trigonal MgPbSSe (P3m1) / PBEsol / volume of the unit cell: 120.1 Å³ / number of formula units Z: 1
beta-Si3N4 (P63/m) / PET-OMAD-S+D3(BJ) (machine-learned potential) / volume of the unit cell (14 atoms): 145.0 Å³